First-principles data

r2SCAN+D3(BJ)-ATM predicts that V₆AlSn (R-3) has a conventional cell volume (hexagonal axes, Z = 3) of 340.9 Å³.
LDA predicts that B2 RuTa (Pm-3m) has a conventional cell volume (Z = 1) of 30.46 Å³ and a volume per atom of 15.23 Å³.
PET-OMAD-S (machine-learned potential) gives MgZnO2 (Pmmn) a conventional cell volume of 152.7 Å³ and a number of atoms in the cell of 16.
r2SCAN gives Mg₁₅Mn (P-6m2) a conventional cell volume of 352.0 Å³ and a number of formula units Z of 1.
r2SCAN gives Pd₇Zn (I4/mmm) a conventional cell volume (16 atoms) of 235.2 Å³ and a volume per atom of 14.70 Å³.
rev-vdW-DF2 predicts that B2NAs (P-6m2) has a conventional cell volume (4 atoms) of 53.47 Å³ and a volume per atom of 13.37 Å³.
PET-OMAD-S (machine-learned potential) predicts that Pt₂Ge (P6₃/mmc) has a conventional cell volume (Z = 2) of 91.02 Å³ and a volume per atom of 15.17 Å³.
PBEsol predicts that Zr₂HfC (P6₃/mmc) has a conventional cell volume of 143.2 Å³ and a number of atoms in the cell of 8.
r2SCAN gives HfWO₄ (P2₁) a conventional cell volume (12 atoms) of 129.9 Å³.
r2SCAN predicts that BaCuGe (P6₃/mmc) has a conventional cell volume (6 atoms) of 155.9 Å³.
PBEsol gives Ti4Co3Cu (Pmmm) a conventional cell volume (Z = 1) of 103.6 Å³.
B3LYP gives Al₂₆BP₂₇ (F-43m) a conventional cell volume (Z = 4) of 4454 Å³ and a volume per atom of 20.62 Å³.